Simulation summary

Calculations on Ag4NiTe4 (space group P-1, triclinic) with r²SCAN+rVV10 (remark: the magnetic order is undecided) yield a total magnetic moment of 0.27 μB/formula unit.
With PBEsol, we obtain for NiZnAl2 (space group P42/mnm, tetragonal) a total magnetic moment of 0.00 μB/formula unit.